With r2SCAN+DMFT at 600 K with a fixed double counting, we obtain for ThFe2GeC [Cmcm] (double counting: fixed, bands: r2scan, kelvin: 600) a magnetic-ion share of the DMFT DOS at the gap edge where that share is smaller (0 if gapless or if a wide band sets the gap) of 0.00 %.